When CaNiO3 (P63mc) is calculated with r2SCAN+U (remark: elastically unstable), the crystallographic density Dx is 4.34 g/cm³.
When a (100)-oriented perovskite YGaO3 surface (t_film = 5.5 Å) is calculated with HISS, the calculated E_gap is 4.97 eV.
We ran r²SCAN on Na2Cr2USe6 (C2/m) and found that its width of the fully spin-polarized energy window below the VBM is 0.79 eV and its energy separation between the spin-up and spin-down conduction band minima is 1.14 eV.
When ordered PbSe0.75Te0.25 (Cmmm) is calculated with SevenNet-l3i5 (machine-learned potential), the volume is 31.4 Å^3/atom.
When Ag2GeF7 (C2/c) is calculated with r2SCAN shifted to the HSE06 gap, the calculated onset–gap separation (E_onset − E_gap) is 0.01 eV and the threshold energy for direct absorption of 10 per micrometer is 1.45 eV.
When GaSb5Te9 (P3m1) is calculated with r2SCAN+D3(BJ), the ΔHf is -0.14 eV per atom.
When Zr12Co5Bi (Immm) is calculated with r²SCAN, the local magnetic moment on Bi is -0.04 μ_B.
We ran HSE06 on Ba4Mn3CmO12 (C2/m) and found that its calculated E_gap is 1.60 eV.
When Mo2GeN (P63/mmc) is calculated with PBEsol+DMFT, the maximum PM-phase persistent d-shell moment is 0.241 μ_B, the maximum short-time (τ = 0) d-shell moment is 1.757 μ_B and the QP mass enhancement is 1.193.
We ran r2SCAN+rVV10 on RbPt2S3 (P-3m1) and found that its volume is 23.9 Å^3/atom.
When Sm2Ta2O7Cl2 (C2/m) is calculated with r²SCAN, the mean onsite force constant of the samarium atoms is 193 N/m, the mean onsite force constant of the tantalum atoms is 520 N/m, the mean onsite force constant of the oxygen atoms is 220 N/m and the mean onsite force constant of the chlorine atoms is 84 N/m.
When P4/mmm CoPt(001) on Pbca ZnAs(100) is calculated with r2SCAN+rVV10, the shortest film–substrate distance is 2.31 Å and the interface dipole potential is 0.00310 eV.